Simulation summary

r²SCAN+rVV10 with HSE06 band edges run on Ru7B3(0001) (P63mc)/ThSe2(001) (Pnma) contact (remark: this method failed a lab check: a barrier's change between two metals on one substrate) finished: Φ_Bn = 0.0532 eV, Φ_Bp = 0.998 eV
r²SCAN with HSE06 band edges run on Ti on F-terminated diamond(110) (remark: this method failed its lab check) finished: Φ_Bn = 2.04 eV, Φ_Bp = 3.26 eV
r²SCAN with hybrid band edges run on 1L-WS2 channel with an a-SiO1.45N0.36 dielectric (remark: a learned potential made the glass; this method failed its lab check) finished: electron injection barrier = 2.505 eV, hole injection barrier = 2.801 eV
r²SCAN+rVV10 with HSE06 band edges run on Cu(111) (Fm-3m)/InN(10-10) (P63mc) contact (remark: this method failed a lab check: a barrier's change between two metals on one substrate) finished: Φ_Bn = -0.499 eV, Φ_Bp = 1.18 eV
r²SCAN+rVV10 with HSE06 band edges run on Gd2BiO2(101) (I4/mmm)/AlGaN2(100) (Pmc21) [wurtzite (11-20)] contact (remark: this method failed a lab check: a barrier's change between two metals on one substrate; 4f levels left out) finished: Φ_Bn = 1.21 eV, Φ_Bp = 3.18 eV
r²SCAN+rVV10 with HSE06 band edges run on Fd-3m LuIr2(110) on P63mc AlN(11-20) (remark: this method failed a lab check: a barrier's change between two metals on one substrate) finished: Φ_Bn = 2.82 eV, Φ_Bp = 2.82 eV
r²SCAN with HSE06 band edges run on film of Pd2Ga on GaN(10-10) (remark: this method failed its lab check) finished: Φ_Bn = 1.40 eV, Φ_Bp = 1.75 eV
r²SCAN+rVV10 with HSE06 band edges run on CoAl(110) on top of Hf-terminated SrHfO3(010) (orthorhombic perovskite structure) finished: Φ_Bn = 2.23 eV